Computed values

r2SCAN meta-GGA run on intermetallic Ba₂Ni₅Sn₄ (space group C2/m) finished: permittivity at 633 nm (ε1) = -1.3, permittivity at 633 nm (ε2) = 12
r2SCAN meta-GGA run on intermetallic Sr₂Pt₄Sn₃Bi (space group P4̄m2) finished: permittivity at 633 nm (ε1) = -9.0, permittivity at 633 nm (ε2) = 14
r2SCAN meta-GGA run on intermetallic Fe₂Pd (space group Fd3̄m) finished: permittivity at 633 nm (ε1) = 3.3, permittivity at 633 nm (ε2) = 20
r2SCAN meta-GGA run on intermetallic Sr₄IrZn₃ (space group Pmm2) finished: permittivity at 633 nm (ε1) = -4.2, permittivity at 633 nm (ε2) = 11